Calculated properties

Compound, Symmetry, Method, Result
orthorhombic Tl5RbCl5Br, "Pmmm, No. 47", PET-OMat-S (machine-learned potential), volume of the conventional unit cell 431.3 Å³; number of formula units Z 1; volume per atom 35.94 Å³
Na2Mg6(CO3)7, P-3c1, DFT-HSE06, cell volume V 693.4 Å³; number of formula units Z 2
orthorhombic CrCo2, "Cmcm, No. 63", DFT-PBEsol, cell volume V 122.6 Å³; number of formula units Z 4
monoclinic Al5N3As2, "Cm, No. 8", SOGGA, unit-cell volume (Z = 2) 284.6 Å³; volume per atom 14.23 Å³
orthorhombic BaFe2Se3, "Pnma, No. 62", DFT (LDA), volume of the conventional unit cell 497.5 Å³; number of formula units Z 4
monoclinic Pb7Bi4Se13, "C2/m, No. 12", DFT (LDA), unit cell volume 1323 Å³; number of atoms in the cell 48
trigonal Pu2O2Te, "P-3m1, No. 164", DFT-r2SCAN, unit cell volume (Z = 1) 102.3 Å³
tetragonal KLaTi2O6, "I-42m, No. 121", DFT-PBEsol, volume of the conventional unit cell (20 atoms) 233.5 Å³; volume per atom 11.67 Å³
La4Ga2Si3Ge3, C2, DFT-PBEsol, unit-cell volume 530.7 Å³; number of atoms in the cell 24; volume per atom 22.11 Å³
TiSe2, R3m, HSE06+D3(BJ), unit cell volume (hexagonal axes) 185.2 Å³; number of atoms in the cell 9
orthorhombic Gd2TeSe2, "Immm, No. 71", r2SCAN+rVV10, cell volume 326.7 Å³; number of atoms in the cell 10
PbSnS2, R-3m, rev-vdW-DF2, volume of the conventional unit cell (hexagonal axes) 306.2 Å³; number of atoms in the cell 12; volume per atom 25.52 Å³
tetragonal Pb2HgSn2Te5, "P4mm, No. 99", DFT-r2SCAN, unit-cell volume (Z = 1) 317.6 Å³
NaCl-type LuBi, -, DFT-r2SCAN, unit-cell volume 239.0 Å³; number of formula units Z 4
trigonal Cd3Se2Te, "P3m1, No. 156", DFT-r2SCAN, unit cell volume 185.4 Å³; number of formula units Z 1
rhombohedral Pt4Pb7Sb, "R3, No. 146", DFT-PBE, "unit cell volume (hexagonal axes, Z = 3) 944.2 Å³"
tetragonal CmIr3P, "I4mm, No. 107", DFT-r2SCAN, cell volume (10 atoms) 168.7 Å³
tetragonal BiSbO4, "I41/a, No. 88", PET-OMat-S (machine-learned potential), volume of the unit cell 336.5 Å³; number of atoms in the cell 24
rocksalt NbC, "Fm-3m, No. 225", PET-OMAD-S (machine-learned potential), cell volume (8 atoms) 88.24 Å³
h-LuMnO3, "P63cm, No. 185", optB88-vdW, volume of the conventional unit cell 360.0 Å³; number of atoms in the cell 30
monoclinic Cd2AsCl2, "P21/c, No. 14", r2SCAN+rVV10, unit cell volume 509.4 Å³; number of formula units Z 4; volume per atom 25.47 Å³
cubic Au2As, "Fm-3m, No. 225", GAM, unit cell volume (12 atoms) 264.3 Å³
monoclinic NbTi3Si4, "Pm, No. 6", DFT-PBE, conventional cell volume 120.4 Å³; number of formula units Z 1
triclinic C6Al2Cl10N2Te4, "P-1, No. 2", r2SCAN+rVV10, conventional cell volume (24 atoms) 588.8 Å³